Computed values

According to DFT-LDA, Ag2NaPS4 in P-42_1m has a unit cell volume (Z = 2) of 340.5 Å³ and a volume per atom of 21.28 Å³.
According to r²SCAN+rVV10, BrCl5Ru in C2/c has a unit cell volume (Z = 4) of 709.5 Å³.
According to PET-MAD-S 1.6 (machine-learned potential), Cl6In2NaSc in R3 has a unit cell volume (hexagonal axes) of 830.8 Å³ and a number of atoms in the cell of 30.
At the SevenNet-l3i5 (machine-learned potential) level, CsTlRuF6 in F-43m shows a unit cell volume (36 atoms) of 724.1 Å³.
At the DFT (PBEsol) level, Au3Cu2In in P-6m2 shows a unit cell volume of 96.41 Å³, a number of formula units Z of 1 and a volume per atom of 16.07 Å³.
At the r2SCAN meta-GGA level, CoGa4Ni3 in Im-3m shows a unit cell volume of 191.0 Å³, a number of formula units Z of 2 and a volume per atom of 11.94 Å³.
According to SevenNet-0 (machine-learned potential), MgZn3O4 in Pm-3m has a unit cell volume of 80.52 Å³, a number of atoms in the cell of 8 and a volume per atom of 10.06 Å³.
At the r2SCAN meta-GGA level, CoSc2Zr in Pnma shows a unit cell volume (16 atoms) of 322.7 Å³ and a volume per atom of 20.17 Å³.
According to r2SCAN meta-GGA, AgNb2O6 in P2_1/c has a unit cell volume (Z = 4) of 451.8 Å³.
According to r2SCAN meta-GGA, AgK2Sb in Cmcm has a unit cell volume of 547.8 Å³ and a number of formula units Z of 4.
According to PET-MAD-S 1.6 (machine-learned potential), A15 Cr3Pt has a unit cell volume (Z = 2) of 100.2 Å³.
At the PET-OMAD-S (machine-learned potential) level, C4Ge3Si6Zr in R3m shows a unit cell volume (hexagonal axes, Z = 3) of 598.1 Å³.